Simulation summary

Compound; Symmetry; Functional; Result
Ga2Sn2O6(N2O2); Pnnm; r²SCAN+rVV10; "cell volume V 368.2 Å³; number of atoms in the cell 28"
Zr2I2BrCl; P1; r²SCAN+D3(BJ)-ATM; cell volume V (12 atoms) 354.5 Å³
In3ScAl2Sb6; Pmm2; DFT (r2SCAN); "cell volume V 399.6 Å³; number of atoms in the cell 12"
MgNiSi2O6; C2/c; r²SCAN+U; "cell volume V 401.6 Å³; number of formula units Z 4"